First-principles data

NbMo2W intermetallic [P4/mmm] by DFT (LDA) => unit cell volume (4 atoms) 62.06 Å³
InAlS3 [R3m] by DFT-HSE06 => unit cell volume (hexagonal axes) 349.2 Å³, number of formula units Z 3, volume per atom 23.28 Å³
VTa intermetallic [Cmmm] by DFT-r2SCAN => unit cell volume 63.33 Å³, number of atoms in the cell 4
strontium tin phosphide Sr5Sn2P6 [Pbam] by DFT-r2SCAN => unit cell volume 705.9 Å³, number of formula units Z 2, volume per atom 27.15 Å³